First-principles data

Q: What does r²SCAN+U give for Li3Ni2SbO6 (space group C2/m)?
A: The average phonon frequency of the Li atoms is 311 cm⁻¹, the average phonon frequency of the Ni atoms is 235 cm⁻¹, the average phonon frequency of the Sb atoms is 243 cm⁻¹ and the average phonon frequency of the O atoms is 442 cm⁻¹.

Q: What does r²SCAN+rVV10 give for InTeO3Cl (space group P21/c)?
A: The shear modulus G is 27.6 GPa, the modulus of elasticity in tension is 69.2 GPa, the ν is 0.25, the ρ_calc is 5.51 g cm⁻³, the B is 41.9 GPa and the universal anisotropy is 3.4.

Task: estimate the r2SCAN result for TiHfC (space group C2/m).
Answer: elastic stiffness C46 9.9 GPa

Task: estimate the r2SCAN result for hexagonal Ge2Bi2Te5 (-0.8% equibiaxial strain in (0001)).
Answer: CBM effective mass 0.11 m_e

Task: estimate the r2SCAN result for Rh6LaGe4 (space group P-6m2).
Answer: formation enthalpy -0.79 eV per atom

Task: estimate the r2SCAN result for the Sr3SiO5 (101) surface (space group I4/mcm) (outermost layer half a layer of O, subsurface O and Sr, from the bulk band edges).
Answer: surface electron affinity 0.38 eV

Q: What does v2-sregTM give for the Al5Ti (010) surface (space group C2/m) (8.5 Å thick film)?
A: The average DOS within approximately ±0.2 eV of the Fermi level is 0.507 states/eV per atom.

Q: What does r²SCAN+rVV10 give for the (101) surface of Sc3AgO (space group I4/mcm)?
A: The surface formation energy is 1.79 J m-2.

Q: What does PBEsol give for CoLaC2 (space group Amm2) (remark: doubtful)?
A: The electron-phonon coupling constant λ is 0.250 and the conduction-electron mean free path at 300 K is 4.592 nm.

Task: estimate the SevenNet-0 (machine-learned potential) result for HfMn2Al5 (space group I4/mmm).
Answer: Debye temperature from elastic constants 345.9 K

Task: estimate the r²SCAN+rVV10 result for BaZnF4(110) on top of GeSe(100).
Answer: work of separation (WoS) 0.263 J m-2, d_min (film–substrate) 2.54 Å and interfacial dipole energy 0.343 eV

Q: What does r²SCAN-L give for the AlCu2Ta (110) surface (space group P4mm) (9.9 Å thick film) (remark: doubtful: it includes the strain energy of another functional's geometry)?
A: The surface formation energy is 1.93 J m-2.

Q: What does r2SCAN give for Ga3CuHf3 (space group C2/m)?
A: The hafnium 5d occupation number per atom is 3.0, the Hf 5d-band center vs. EF (occupied states) is -1.95 eV, the copper 3d occupation number per atom is 9.6, the Cu 3d-band center vs. EF (occupied states) is -3.61 eV, the gallium 4s occupation number per atom is 1.1 and the Ga 4s-band center vs. EF (occupied states) is -6.99 eV.

Task: estimate the r²SCAN+rVV10 result for La2N (space group R-3m).
Answer: elastic stiffness C11 102 GPa, elastic stiffness C12 32.5 GPa, elastic stiffness C13 20.3 GPa, elastic stiffness C33 86.4 GPa, elastic stiffness C44 5.1 GPa and elastic stiffness C14 -2.8 GPa

Q: What does HSE06 with spin–orbit coupling give for electrons in LiNO3·3H2O (space group Cmcm)?
A: The Seebeck coefficient S at T = 300 K and doping concentration 1e+18 cm⁻³ is -633 μV/K, the Seebeck coefficient S at T = 300 K and doping concentration 1e+19 cm⁻³ is -435 μV/K, the Seebeck coefficient S at T = 300 K and doping concentration 1e+20 cm⁻³ is -242 μV/K and the Seebeck coefficient S at T = 300 K and doping concentration 1e+21 cm⁻³ is -83 μV/K.

Task: estimate the r²SCAN+rVV10 result for CaBi2SiO6 (space group P21/c).
Answer: total magnetic moment per atom 0.00 Bohr magnetons per atom